Compound	Symmetry	Functional	Result
half-Heusler ScAuSn	F-43m	rev-vdW-DF2	cell volume 274.4 Å³; number of formula units Z 4
CsKRuF6	F-43m	PBE	cell volume 736.9 Å³; number of atoms in the cell 36; volume per atom 20.47 Å³
GaAlO3	R-3	PBEsol	cell volume (hexagonal axes) 274.2 Å³; number of formula units Z 6; volume per atom 9.139 Å³
Li5Fe3O8	P2/m	r²SCAN+U	conventional cell volume (Z = 1) 139.2 Å³; volume per atom 8.700 Å³
Mo5Ag3	C2/m	PBEsol	cell volume V (16 atoms) 253.1 Å³
BaEuZnTe3	Cmcm	r²SCAN+rVV10	unit-cell volume 816.0 Å³; number of atoms in the cell 24
PtCoPd	I4mm	EAM (force field)	unit cell volume (6 atoms) 81.44 Å³; volume per atom 13.57 Å³
pyrite-type CdS2	Pa-3	PBEsol	cell volume V 248.7 Å³; number of atoms in the cell 12; volume per atom 20.73 Å³
K2Pt	Fm-3m	r2SCAN	conventional cell volume (Z = 4) 430.0 Å³
MgThO3	R3c	r2SCAN	cell volume V (hexagonal axes) 376.8 Å³; number of atoms in the cell 30
K2Y4Cu4S9	C2/m	r2SCAN	unit cell volume 806.4 Å³; number of formula units Z 2
Mn3Pd12As	P4/mmm	r2SCAN	cell volume V (16 atoms) 238.4 Å³